{"formula": "cubic Cu2 O1", "sg": "Pn-3m, #224", "case": "complex of Mg substituting for Cu and a Cu vacancy", "xc": "HSE", "magnetic moment (q = 0) [μ_B]": 0}
{"formula": "wurtzite ZnO", "case": "complex of S substituting for O and an O vacancy", "xc": "HSE", "magnetic moment (q = +2) [μ_B]": 0, "magnetic moment (q = 0) [μ_B]": 0}
{"formula": "zinc-blende CdTe", "sg": "F-43m", "case": "Cl on Te's site next to a vacancy of Te", "xc": "HSE", "remark": "the host may rearrange around Cl_Te–v_Te(+1)", "magnetic moment (q = +1) [μ_B]": 0}
{"formula": "baddeleyite-type HfO2", "case": "complex of Mg substituting for Hf and Sr substituting for Hf", "xc": "HSE", "remark": "the host may rearrange around Mg_Hf–Sr_Hf(0)", "magnetic moment (q = 0) [μ_B]": 0}
{"formula": "monoclinic ZrO2", "sg": "P21/c, #14", "case": "complex of Sc substituting for Zr and Sc substituting for Zr", "xc": "HSE", "magnetic moment (q = 0) [μ_B]": 0, "magnetic moment (q = -2) [μ_B]": 0}
{"formula": "ordered Hf0.5Zr0.5O2", "sg": "Pc, #7", "case": "complex of F substituting for O and Sr substituting for Hf, alloy in an ordered configuration", "xc": "HSE", "remark": "the host may rearrange around F_O–Sr_Hf(+1)", "magnetic moment (q = +1) [μ_B]": 0}
{"formula": "rhombohedral perovskite LaAlO3", "case": "complex of Ca substituting for La and a La vacancy", "xc": "HSE", "remark": "Ca_La–v_La(-4) may not be converged", "magnetic moment (q = -4) [μ_B]": 0}
{"formula": "zinc-blende GaAs", "sg": "F-43m, #216", "case": "complex of C substituting for As and an As vacancy", "xc": "HSE", "magnetic moment (q = +2) [μ_B]": 0, "magnetic moment (q = 0) [μ_B]": 0, "magnetic moment (q = -2) [μ_B]": 0}
{"formula": "hexagonal La2O3", "sg": "P-3m1", "case": "Y on La's site next to a vacancy of O", "xc": "HSE", "magnetic moment (q = +2) [μ_B]": 0, "magnetic moment (q = +1) [μ_B]": 1, "magnetic moment (q = 0) [μ_B]": 0, "magnetic moment (q = -2) [μ_B]": 0}
{"formula": "rutile SnO2", "sg": "P42/mnm", "case": "F on O's site next to a vacancy of Sn", "xc": "HSE", "remark": "F_O–v_Sn can rearrange into a lower defect", "magnetic moment (q = -2) [μ_B]": 1, "magnetic moment (q = -3) [μ_B]": 0}
{"formula": "wurtzite GaN", "sg": "P63mc", "case": "Zn on Ga's site next to a vacancy of Ga", "xc": "HSE", "remark": "Zn_Ga–v_Ga(0) can rearrange into a lower defect; the host may rearrange around Zn_Ga–v_Ga(0); Zn_Ga–v_Ga can rearrange into a lower defect", "magnetic moment (q = 0) [μ_B]": 0}
{"formula": "monoclinic Ga1 In1 O4 Zn1", "sg": "P2/m, #10", "case": "complex of a Ga-on-Zn antisite defect and N substituting for O, alloy in an ordered configuration", "xc": "HSE", "magnetic moment (q = +1) [μ_B]": 1, "magnetic moment (q = 0) [μ_B]": 0}
{"formula": "alpha-quartz SiO2", "case": "complex of Mg substituting for Si and Zr substituting for Si", "xc": "HSE", "remark": "Mg_Si–Zr_Si(0) has rearranged away from the named sites; the host may rearrange around Mg_Si–Zr_Si(0)", "magnetic moment (q = 0) [μ_B]": 0}
{"formula": "α-SnO", "case": "complex of an O vacancy and interstitial H", "xc": "HSE", "remark": "the atom fills the vacancy", "magnetic moment (q = +1) [μ_B]": 0}
{"formula": "w-AlN", "case": "complex of O substituting for N and a N vacancy", "xc": "HSE", "magnetic moment (q = +2) [μ_B]": 0, "magnetic moment (q = +1) [μ_B]": 1, "magnetic moment (q = 0) [μ_B]": 0, "magnetic moment (q = -1) [μ_B]": 1, "magnetic moment (q = -2) [μ_B]": 0}
{"formula": "ZB InP", "case": "Si substituting for In", "xc": "HSE", "magnetic moment (q = +1) [μ_B]": 0}
{"formula": "cubic In2O3", "case": "complex of Zn substituting for In and interstitial H", "xc": "HSE", "magnetic moment (q = +1) [μ_B]": 1, "magnetic moment (q = 0) [μ_B]": 0}
{"formula": "cubic Te1 Zn1", "sg": "F-43m, #216", "case": "complex of N substituting for Te and P substituting for Te", "xc": "HSE", "magnetic moment (q = -2) [μ_B]": 0}
{"formula": "CuAu-I ordered InGaAs2", "sg": "P-4m2", "case": "Te on As's site next to a vacancy of As, an ordered alloy", "xc": "HSE", "magnetic moment (q = +2) [μ_B]": 0, "magnetic moment (q = 0) [μ_B]": 0}
{"formula": "4H-SiC", "sg": "P63mc", "case": "C on Si's site next to a vacancy of Si", "xc": "HSE", "remark": "C_Si–v_Si can rearrange into a lower defect", "magnetic moment (q = -3) [μ_B]": 1}
{"formula": "sinoite (Si2N2O)", "case": "complex of F substituting for O and a Si vacancy", "xc": "HSE", "remark": "the host may rearrange around F_O–v_Si(0)", "magnetic moment (q = 0) [μ_B]": 1}
{"formula": "CaF2", "sg": "Fm-3m", "case": "Na on Ca's site next to Na on Ca's site", "xc": "HSE", "magnetic moment (q = -1) [μ_B]": 1, "magnetic moment (q = -2) [μ_B]": 0}
{"formula": "α-Al2O3", "sg": "R-3c, #167", "case": "complex of Mg substituting for Al and interstitial Cu", "xc": "HSE", "remark": "the host may rearrange around Mg_Al–Cu_i(-2); Mg_Al–Cu_i can rearrange into a lower defect", "magnetic moment (q = -2) [μ_B]": 0}
{"formula": "diamond cubic Si", "sg": "Fd-3m, #227", "case": "complex of Sb on a lattice site and Se on a lattice site", "xc": "HSE", "magnetic moment (q = +2) [μ_B]": 1, "magnetic moment (q = +1) [μ_B]": 0, "magnetic moment (q = 0) [μ_B]": 1}